Calculated properties

Compound	Symmetry	Case	Functional	Remark	Result
Sn₂NbS₅Se	P3m1, no. 156	-2.25% uniaxial strain along [11-20]	r2SCAN+rVV10	-	lattice constant a 3.586 Å; lattice constant c 18.04 Å; density 4.775 g/cm³; mean distance to the nearest neighbour 2.537 Å; shortest distance from S to its first shell of neighbours 2.498 Å; longest distance from S to its first shell of neighbours 2.565 Å
cubic VH₂(110) deposited on tetragonal Ti₅Se₄(100)	-	-	r2SCAN+rVV10	-	work of separation 0.916 J/m²; shortest distance across 1.94 Å; contact potential 0.423 eV
RbTl2WF6	C2/m	-	r2SCAN+U	-	electron effective mass 0.55 m_e
V₂CrTe₆	C2/m, no. 12	-	r2SCAN+SOC	-	orbital moments (spins along [0.53 0 1], V) -0.024 μB
ordered HgSe₀.₅S₀.₅	I-42d, no. 122	-	r²SCAN	-	density 7.64 g/cm³; energy above competing phases 13 meV/atom; states at Fermi level 0.01 per eV per atom
KV2Br8	C2/m	-	r2SCAN+U+rVV10	-	nearest neighbours (V–Br) 2.33 Å; nearest neighbours (K–Br) 3.28 Å
RuNi₄Sc₅	P4/mmm, no. 123	-	r²SCAN	-	reflectance (450 nm) 38 %; reflectance (550 nm) 35 %; reflectance (633 nm) 43 %; reflectance (650 nm) 46 %
NiMnScP₂	I-4m2, no. 119	-	r²SCAN	-	shear modulus 62.6 GPa; Young's modulus 162 GPa; Poisson ratio 0.30; density 5.41 g/cm³; hydrostatic bulk modulus 134 GPa; universal anisotropy index 0.12
AlPt₁₂Mg₃	P4/mmm, no. 123	-	r²SCAN	-	mean Bader basin volume (Mg) 4.9 Å³; mean Bader basin volume (Pt) 18.4 Å³; mean Bader basin volume (Al) 5.1 Å³
Co₂SmGe₂	I4/mmm, no. 139	-	GGA-PBEsol	-	density 8.78 g/cm³; states at Fermi level 0.63 per eV per atom
AlB2-type ScB2	P6/mmm	+3% uniaxial strain along [0001]	HSE06	-	lowest optical phonon at the zone centre (negative if imaginary) 392.1 cm⁻¹
In₃AsSe₆	P-1, no. 2	vacant Se site, site 2i at 0.26 0.95 0.09, in the growth that favours it most	r2SCAN+rVV10 with HSE06 band edges	further charges may be stable	formation energy with Fermi level at valence band top (charge +2) -0.22 eV; formation energy with Fermi level at valence band top (charge +1) 1.05 eV; formation energy with Fermi level at valence band top (charge 0) 1.41 eV
Ba₂KRbSb₂	P-6m2, no. 187	-	GGA-PBEsol	-	shear modulus (Hill average) 14.98 GPa; Young's modulus (Hill average) 37.31 GPa; elastic constant C11 46.05 GPa; elastic constant C12 22.81 GPa; elastic constant C13 9.83 GPa
NaTaAs₂O₈	C2/m, no. 12	-	r²SCAN	-	mean Bader basin volume (Na) 9.3 Å³; mean Bader basin volume (Ta) 8.9 Å³; mean Bader basin volume (As) 8.1 Å³; mean Bader basin volume (O) 16.5 Å³
Au₂BaGe₂	I4/mmm, no. 139	-	r²SCAN	-	volume 22.9 Å³/atom
(100)-oriented Sn₃IrBa surface	I4mm, no. 107	Sn3IrBa termination above Sn3IrBa	r²SCAN	-	work function 3.75 eV